{"compound": "As2CdSn", "space_group": "No. 65", "method": "r2SCAN+rVV10", "conventional cell volume [Å³]": 473.6, "number of atoms in the cell": 16}
{"compound": "Ni2O4V", "space_group": "No. 141", "method": "r2SCAN+U", "volume of the conventional unit cell [Å³]": 284.5, "number of atoms in the cell": 28}
{"compound": "demicheleite-(Br) (BiBrS)", "method": "r2SCAN+rVV10", "conventional cell volume (12 atoms) [Å³]": 328.2}
{"compound": "Ba3O12Pu4", "space_group": "No. 204", "method": "r2SCAN", "unit-cell volume (38 atoms) [Å³]": 650.6}
{"compound": "SSc", "space_group": "No. 194", "method": "PBEsol", "volume of the conventional unit cell (4 atoms) [Å³]": 69.45, "volume per atom [Å³]": 17.36}
{"compound": "BrCl2I", "space_group": "No. 8", "method": "rVV10", "unit cell volume (8 atoms) [Å³]": 269.5}
{"compound": "A15 Mo", "method": "PET-OMat-S (machine-learned potential)", "cell volume V [Å³]": 128.1, "number of atoms in the cell": 8}
{"compound": "AgRb2Se4V", "space_group": "No. 70", "method": "r2SCAN", "unit cell volume [Å³]": 2014, "number of formula units Z": 8, "volume per atom [Å³]": 31.47}
{"compound": "Ga11NiSe30", "space_group": "No. 1", "method": "r2SCAN+rVV10", "conventional cell volume (Z = 1) [Å³]": 1047}
{"compound": "ordered CoI1.5Cl0.5", "space_group": "No. 5", "method": "r2SCAN+rVV10", "volume of the unit cell [Å³]": 392.8, "number of atoms in the cell": 12}
{"compound": "AlGa3N2Sb2", "space_group": "No. 8", "method": "PBEsol", "volume of the unit cell (16 atoms) [Å³]": 287.5, "volume per atom [Å³]": 17.97}
{"compound": "Pd3Bi", "space_group": "Pmma", "method": "r2SCAN", "cell volume V [Å³]": 276.3, "number of atoms in the cell": 16}